Computed values

Compound & Symmetry & System & Functional & Remark & Result \\
\hline
amorphous Zn41In38Sn21 oxide & - & - & r²SCAN+rVV10 & a learned potential made the glass & mass density 6.50 g/cm3 \\
film of amorphous Hf0.8Si0.2O2 on 4H-SiC & - & - & r²SCAN with hybrid band edges & a learned potential made the glass & valence-edge offset (barrier for holes from the semiconductor into the insulator) 2.206 eV \\
CoPd2Se2 & Ibam & (110) surface, ending in Se over Pd and, on the other side, ending in 2 Pd over Se & DFT-r2SCAN & - & avg. surface energy γs 0.91 J m⁻²; average of the principal surface stresses (mean of both faces, tension positive) 0.4 N/m \\
Ca1 Pb4 S5 & No. 71 & - & DFT-HSE06 & - & computed minimum direct band gap 1.435 eV; hole conductivity effective mass (directional harmonic mean) 0.224 m_e \\
F7 O4 Y5 & No. 41 & - & DFT-r2SCAN & - & computed smallest valence-to-conduction band separation at the same k-point 5.95 eV \\
Cd1 Cu2 Ge1 S3 Te1 & No. 8 & Mg_Cu defect & DFT-HSE06 & - & (1+/0) level relative to the valence band maximum 1.19 eV; (1+/0) level's depth below the conduction band minimum 0.01 eV \\
As4 Ca5 & No. 64 & at 300 K & r²SCAN+rVV10 & - & a-axis κph within one 100 nm crystallite 1.4 W m-1 K-1; b-axis κph within one 100 nm crystallite 1.4 W m-1 K-1; phonon thermal conductivity in the c direction inside one 100 nm grain 1.7 W m-1 K-1 \\
Ag1 Co1 F6 Ir1 & No. 163 & - & r²SCAN+U & - & square root of the c-axis mean-square displacement (MSD) of Ag at 298 K 0.114 Å; Ag RMS displacement ⊥ c at 298 K 0.128 Å; square root of the c-axis mean-square displacement (MSD) of Co at 298 K 0.154 Å; Co RMS displacement ⊥ c at 298 K 0.099 Å; square root of the c-axis mean-square displacement (MSD) of Ir at 298 K 0.128 Å; Ir RMS displacement ⊥ c at 298 K 0.094 Å \\
CsNb6I11 & P6322 & - & r²SCAN+rVV10 & - & ΔE_hull 0.0 meV per atom; cohesive energy per atom 3.91 eV atom⁻¹; ρ 5.48 g/cm3; energy of formation including the spin-orbit interaction -0.708 eV atom⁻¹ \\
alpha-Mg2C3 & - & - & PBEsol+D3(BJ) & - & computed band-gap energy 1.6 eV \\
Be1 Cs2 Te2 & No. 72 & - & r²SCAN+rVV10 & - & phonon free energy Fph(50 K) 22 meV per atom; phonon free energy Fph(100 K) 13 meV per atom; phonon free energy Fph(200 K) -19 meV per atom; phonon free energy Fph(298 K) -62 meV per atom; phonon free energy Fph(600 K) -236 meV per atom; phonon free energy Fph(1000 K) -526 meV per atom \\
As2 K2 Pt1 & No. 63 & positive charge carriers (holes) & HSE06 + spin-orbit coupling & - & Seebeck coefficient at 300 K and a carrier concentration of 1e+18 cm⁻³ 626 μV/K; Seebeck coefficient at 300 K and a carrier concentration of 1e+19 cm⁻³ 428 μV/K; Seebeck coefficient at 300 K and a carrier concentration of 1e+20 cm⁻³ 229 μV/K; Seebeck coefficient at 300 K and a carrier concentration of 1e+21 cm⁻³ 31 μV/K \\
Li2 Mn1 Se4 Ti1 & No. 10 & - & DFT-r2SCAN & - & Mn atomic magnetic moment μ(Mn) 4.24 μB; Ti atomic magnetic moment μ(Ti) 0.40 μB \\
BaYAuTe3 & Cmcm & - & r²SCAN+rVV10 & has imaginary modes & most imaginary phonon frequency -21 cm^-1; max. phonon frequency 180 cm^-1; highest LO phonon frequency at Γ 180 cm^-1 \\
La2 O6 Sr3 & No. 139 & - & SevenNet-0 (machine-learned potential) & - & ΔHf -2.8 eV atom⁻¹ \\
Mg2Cd3TeS4 & I-4m2 & Fe on Mg's site & r²SCAN+rVV10 with HSE06 band edges & - & (1+/0) level relative to the valence band maximum 0.29 eV; (1+/0) level's depth below the conduction band minimum 1.48 eV \\